First-principles data

We ran DFT-HSE06 on Ge on Ga's site next to S on N's site in wurtzite GaN (P63mc) (remark: at or just beyond a band edge in HSE06) and found that its charge-state transition level (2+/0) referenced to the VBM is 3.20 eV and its charge-state transition level (2+/0) under the CBM is 0.00 eV.

We ran r²SCAN+rVV10 on La₅AsSe₄ (I4/mmm, #139) and found that its CIELAB lightness L* is 50, its a* value is -5, its yellowness (b*) is -1 and its C*ab is 5.